{"compound": "Y(HSeO3)(SeO3)·2H2O", "space_group": "P212121, #19", "method": "r2SCAN+rVV10", "unit cell volume [Å³]": 717.4, "number of formula units Z": 4}
{"compound": "Pt2Ni2GeSi3", "space_group": "Pm", "method": "PET-OMat-S (machine-learned potential)", "unit cell volume [Å³]": 112.9, "number of atoms in the cell": 8}
{"compound": "Hg2Ta2O7", "space_group": "C2/c, #15", "method": "DFT-r2SCAN", "unit cell volume [Å³]": 574.2, "number of atoms in the cell": 44}
{"compound": "BaAg2P4", "space_group": "Fddd, #70", "method": "DFT-r2SCAN", "unit cell volume [Å³]": 1296, "number of atoms in the cell": 56, "volume per atom [Å³]": 23.14}
{"compound": "ordered In0.5GaAl0.5NAs", "space_group": "Pm, #6", "method": "DFT-r2SCAN", "unit cell volume [Å³]": 138.6, "number of atoms in the cell": 8}
{"compound": "Hg15Cd16WO16Se16", "space_group": "P1, #1", "method": "DFT-r2SCAN", "unit cell volume (Z = 1) [Å³]": 1388}
{"compound": "InGeSb", "space_group": "P63mc, #186", "method": "DFT-r2SCAN", "unit cell volume (6 atoms) [Å³]": 158.8}
{"compound": "BiVSe4", "space_group": "Cmcm, #63", "method": "PBE+D3(BJ)", "unit cell volume (24 atoms) [Å³]": 680.6}